Crystal, Space group, Case, Method, Remark, Result
WSeS, P-6m2, -, r2SCAN+rVV10, -, net magnetization 0.00 Bohr magnetons per atom
TlSbP2S6, P2_1, "V_S, 2a (0.09, 0.7, 0.23)", DFT-HSE06, further charges may be stable, trap level Et − Ev (+2/0) 0.66 eV; trap depth Ec − Et (+2/0) 1.97 eV; acceptor ionization energy (0/−1) 2.20 eV; trap depth Ec − Et (0/−1) 0.44 eV; trap level Et − Ev (−1/−2) 2.23 eV; trap depth Ec − Et (−1/−2) 0.40 eV